CdPb4S3Se2 in I4mm, No. 107 by DFT (PBEsol) (remark: doubtful: the gap is so narrow that the bands may be crossed or inverted) => calculated min. direct gap 0.388 eV
ZnSnO3 in R3c, on the lattice of CdSnO3 by TM (remark: doubtful: the cell isn't fully relaxed) => calculated min. direct gap 0.731 eV; vs observed: unstrained ZnSnO3 (R3c): band gap = 3.4 eV
alpha-P2Zn3 by HSE06 hybrid DFT => calculated min. direct gap 1.159 eV; vs observed: band gap = 1.5 eV
In2Al5As4Sb3 in R3m, on the lattice of Ga2Al5As4Sb3 by HSE06 hybrid DFT => calculated min. direct gap 0.496 eV
CdMgSe6Zn4 in Cm, No. 8, on the lattice of MgCdZn4S6 by HSE06 hybrid DFT => calculated min. direct gap 3.008 eV
GeHfO8Pb2 in Cmm2, No. 35 by HSE06 hybrid DFT => calculated min. direct gap 1.760 eV
AlAs2B in R3m, No. 160 by TPSS => calculated min. direct gap 0.595 eV
MgHg2Se3 in P63mc, on the lattice of MgCd2Se3 by GW (G₀W₀@r2SCAN) => calculated min. direct gap 0.557 eV